Calculated properties

crystal  space group  functional  result
CrB3  R-3m  r2SCAN  volume of the unit cell (hexagonal axes, 24 atoms) 177.5 Å³
alpha-lanthanum metaborate  -  r²SCAN+rVV10  cell volume 417.6 Å³; number of atoms in the cell 40
NaZn3GaSe5  P212121  r2SCAN  unit-cell volume 918.8 Å³; number of formula units Z 4
ferrous fluoborate (Fe(BF4)2)  C2/m  r²SCAN+U+rVV10  cell volume V 249.3 Å³; number of formula units Z 2
BaSrFe4O8  P31m  r2SCAN  unit cell volume 411.6 Å³; number of formula units Z 2; volume per atom 14.70 Å³
Ba2BiPbO6  C2/m  PBE  cell volume V (20 atoms) 334.9 Å³
ScPb  I41/amd  r2SCAN  unit-cell volume 194.0 Å³; number of formula units Z 4
AgCuFeO4  C2/m  r²SCAN+U  conventional cell volume 327.6 Å³; number of atoms in the cell 28; volume per atom 11.70 Å³
Cs3LuF6  Fm-3m  r2SCAN  volume of the conventional unit cell (Z = 4) 954.4 Å³; volume per atom 23.86 Å³
RhNiMgIn  Pmmm  PBEsol  volume of the unit cell 59.37 Å³; number of formula units Z 1; volume per atom 14.84 Å³
LaYV2O8  I-4m2  HSE06  cell volume (24 atoms) 340.6 Å³
Sr2HfZrO6  P4/mmm  LDA  unit cell volume 136.2 Å³; number of formula units Z 1